Calculated properties

crystal & space group & system & theory & remark & result \\
\hline
La$_{4}$SiBiN & Cmcm, #63 & - & r2SCAN+rVV10 & - & magnetisation μ$_{0M}$ 0.072 T; electron spin polarisation at ε$_{F}$ 41 % \\
In(SeO$_{3}$)(OH) & P-1, #2 & - & DFT (r2SCAN) & - & E$_{hull}$ 0.0 meV per atom; cohesive energy 3.92 eV per atom; ρ 4.71 g/cm^3 \\
Ca$_{2}$LaTaO$_{6}$ & R-3, #148 & biaxially strained by +1.6% in the (0001) plane, cell otherwise fixed & DFT (r2SCAN) & - & computed smallest valence-to-conduction band gap at the same k-point 4.324 eV \\
MgAl$_{2}$GeN$_{4}$ & I-42m, #121 & - & DFT (r2SCAN) & - & magnetic moment 0.0 Bohr magnetons per atom \\
Na$_{2}$PuBr$_{2}$Cl$_{4}$ & C2/m, #12 & - & hybrid DFT (HSE06) & - & computed band gap E$_{g}$ 2.0 eV \\
AuSb$_{2}$O$_{6}$ & P2$_{1}$/c, #14 & - & DFT (r2SCAN) & - & size of the spin moment per gold atom with spin-orbit interaction included 0.38 Bohr magnetons \\
Ba$_{2}$SeH$_{2}$ & I4/mmm, #139 & - & DFT (LDA) & - & lowest q = 0 optical phonon frequency ν$_{opt}$ (minus sign if imaginary) 77.19 cm^-1 \\
MgAu$_{2}$SiSSe$_{3}$ & Cm, #8 & - & DFT-PBEsol & - & average volume per atom 23 Å³ per atom \\
(1-20) Gd$_{4}$Zr$_{3}$O$_{12}$ surface & P-1, #2 & O-terminated, with O and 2 O beneath & DFT (r2SCAN) & - & computed surface electronic gap 3.99 eV \\
Y6IrS5 & C2/m & - & DFT (r2SCAN) & - & ΔE$_{f}$ -2.0 eV per atom \\
H$_{6}$SeSBr$_{2}$ & R3m, #160 & - & PET-MAD-S 1.6+D3(BJ) (machine-learned potential) & doubtful: it relaxed to a cell whose proportions differ from the given one's by over 8% & average volume per atom 16 Å³ per atom \\
Mg$_{2}$AuZn$_{6}$ & C2/m, #12 & - & DFT (r2SCAN) & - & absorption cross section per unit volume of a small sphere in water from 400 to 700 nm 9.1 μm²/μm³; absorption cross section per unit volume of a small sphere in water from 700 to 1350 nm 3.2 μm²/μm³ \\
LiH$_{2}$AsO$_{4}$ & Pna2$_{1}$, #33 & - & r2SCAN + SOC & - & valence-band spin splitting Δ$_{v}$ 1 meV; magnitude of the conduction-band spin splitting 0.00 meV \\
Sr3Hg2Sb4 & C2/m & - & r2SCAN+rVV10 & - & real relative permittivity (n² − k²) at 633 nm 16; ε″(633 nm) 15 \\
TiAl(101) in contact with LaOCl(001) & - & - & r2SCAN+rVV10 & this method failed a lab check: a work of adhesion's change between two substrates & separation work 0.48 J/m2; W$_{ad}$ (capped at 2γ_metal) 0.48 J/m2; contact angle 140 ° \\
Ta2NiAl3 & P63/mmc & at 10 GPa & DFT (r2SCAN) & - & average volume per atom 14 Å³ per atom \\
amorphous Al62Mg17La15Si6 oxide & - & - & DFT (r2SCAN) & a learned potential made the glass & per-atom formation energy -3.176 eV per atom \\
Hf2ZrPt & P4/mmm & - & DFT (r2SCAN) & - & reflectivity at 450 nm 55 %; reflectivity at 550 nm 63 %; reflectivity at 633 nm 66 %; reflectivity at 650 nm 66 % \\
LaZnGe & P6$_{3}$/mmc, #194 & - & DFT (r2SCAN) & - & computed band gap E$_{g}$ 0.0 eV \\
KIn$_{3}$Cr$_{2}$O$_{8}$(OH)$_{6}$ & R-3m, #166 & conduction-band electrons & HSE06 + SOC & The electrons are so heavy that they may hop rather than move in bands, which the calculation assumes & thermoelectric power at 900 K and a carrier density of 1e+18 cm⁻³ -834 uV/K; thermoelectric power at 900 K and a carrier density of 1e+19 cm⁻³ -636 uV/K; thermoelectric power at 900 K and a carrier density of 1e+20 cm⁻³ -437 uV/K; thermoelectric power at 900 K and a carrier density of 1e+21 cm⁻³ -237 uV/K \\
Rb$_{3}$(CO$_{3}$)F & R-3c, #167 & conduction-band electrons & r2SCAN + SOC & - & thermoelectric power at room temperature and a carrier density of 1e+18 cm⁻³ -410 uV/K; thermoelectric power at room temperature and a carrier density of 1e+19 cm⁻³ -218 uV/K; thermoelectric power at room temperature and a carrier density of 1e+20 cm⁻³ -71 uV/K \\
Ru$_{4}$Cu & I4/m, #87 & - & DFT (LDA) & - & average DOS within approximately ±0.2 eV of the Fermi level 1.277 states/eV per atom \\
R-3m KLaS2(0001) on Fd-3m Si(111), fit 2 & - & - & r2SCAN+rVV10 with HSE06 band edges & - & valence-band edge of KLaS$_{2}$ above that of Si -0.0907 eV; conduction-band edge of KLaS$_{2}$ above that of Si 2.24 eV \\
Ag$_{5}$Ge & C2/m, #12 & - & DFT (r2SCAN) & - & average distance from the Ag site to its 12 nearest neighbors 2.911 angstrom \\